Computed values

compound	symmetry	case	theory	largest W–ligand distance in the first coordination shell [Å]	ε⊥ (normal to the (001) plane) [%]
Ta5W2	C2/m	-0.5% biaxial strain in the (001) plane	DFT-r2SCAN	2.815	0.469